Q: What does SevenNet-l3i5+D3(BJ) (machine-learned potential) give for C₁₈H₁₂N₄ (P-1)?
A: The conventional cell volume is 350.4 Å³, the number of formula units Z is 1 and the volume per atom is 10.30 Å³.

Task: estimate the r2SCAN result for ScAg2 (I4/mmm).
Answer: conventional cell volume (Z = 2) 111.4 Å³

Task: estimate the LDA result for LaYSbSe (P2/m).
Answer: conventional cell volume (Z = 2) 221.5 Å³

Task: estimate the Stillinger-Weber (force field) result for Cd4SSe2Te (Amm2).
Answer: conventional cell volume 454.6 Å³ and number of formula units Z 2